1. Ca₂Mg(PO₄)₂·2H₂O [P-1, no. 2]: r²SCAN RMS atomic displacement (H, a axis, 298 K) 0.151 Å, root mean square displacement (RMSD) of H along the crystallographic b axis at 298 K 0.149 Å, rms thermal displacement of H atoms parallel to c at 298 K 0.135 Å, RMS atomic displacement (P, a axis, 298 K) 0.067 Å, root mean square displacement (RMSD) of P along the crystallographic b axis at 298 K 0.067 Å, rms thermal displacement of P atoms parallel to c at 298 K 0.069 Å
2. Sc₂Hf₃N₄ [P-3m1, no. 164]: r²SCAN rms thermal displacement of Sc atoms parallel to c at 298 K 0.054 Å, root-mean-square displacement of scandium perpendicular to the c axis at 298 K 0.055 Å, rms thermal displacement of Hf atoms parallel to c at 298 K 0.054 Å, root-mean-square displacement of hafnium perpendicular to the c axis at 298 K 0.052 Å, rms thermal displacement of N atoms parallel to c at 298 K 0.061 Å, root-mean-square displacement of nitrogen perpendicular to the c axis at 298 K 0.060 Å
3. ZnMoO4 [P-1]: r²SCAN RMS atomic displacement (Zn, a axis, 298 K) 0.091 Å, root mean square displacement (RMSD) of Zn along the crystallographic b axis at 298 K 0.092 Å, rms thermal displacement of Zn atoms parallel to c at 298 K 0.097 Å, RMS atomic displacement (Mo, a axis, 298 K) 0.080 Å, root mean square displacement (RMSD) of Mo along the crystallographic b axis at 298 K 0.086 Å, rms thermal displacement of Mo atoms parallel to c at 298 K 0.086 Å
4. Pd₂In [Pnma, no. 62]: r²SCAN RMS atomic displacement (Pd, a axis, 298 K) 0.094 Å, root mean square displacement (RMSD) of Pd along the crystallographic b axis at 298 K 0.088 Å, rms thermal displacement of Pd atoms parallel to c at 298 K 0.091 Å, RMS atomic displacement (In, a axis, 298 K) 0.092 Å, root mean square displacement (RMSD) of In along the crystallographic b axis at 298 K 0.085 Å, rms thermal displacement of In atoms parallel to c at 298 K 0.085 Å
5. Ag2CdGeS4 [I-42m]: r²SCAN rms thermal displacement of Ag atoms parallel to c at 298 K 0.169 Å, root-mean-square displacement of silver perpendicular to the c axis at 298 K 0.207 Å, rms thermal displacement of Cd atoms parallel to c at 298 K 0.157 Å, root-mean-square displacement of cadmium perpendicular to the c axis at 298 K 0.134 Å, rms thermal displacement of Ge atoms parallel to c at 298 K 0.105 Å, root-mean-square displacement of germanium perpendicular to the c axis at 298 K 0.102 Å
6. MgGaVO4 [P4122]: r2SCAN+U rms thermal displacement of O atoms parallel to c at 298 K 0.067 Å, root-mean-square displacement of oxygen perpendicular to the c axis at 298 K 0.066 Å
7. wadsleyite (magnesium orthosilicate) [Imma, no. 74]: r²SCAN RMS atomic displacement (Mg, a axis, 298 K) 0.064 Å, root mean square displacement (RMSD) of Mg along the crystallographic b axis at 298 K 0.063 Å, rms thermal displacement of Mg atoms parallel to c at 298 K 0.069 Å, RMS atomic displacement (Si, a axis, 298 K) 0.052 Å, root mean square displacement (RMSD) of Si along the crystallographic b axis at 298 K 0.052 Å, rms thermal displacement of Si atoms parallel to c at 298 K 0.054 Å
8. CrTi₆O₁₂ [P-1, no. 2]: r2SCAN+U RMS atomic displacement (Cr, a axis, 298 K) 0.054 Å, root mean square displacement (RMSD) of Cr along the crystallographic b axis at 298 K 0.057 Å, rms thermal displacement of Cr atoms parallel to c at 298 K 0.056 Å, RMS atomic displacement (Ti, a axis, 298 K) 0.068 Å, root mean square displacement (RMSD) of Ti along the crystallographic b axis at 298 K 0.068 Å, rms thermal displacement of Ti atoms parallel to c at 298 K 0.064 Å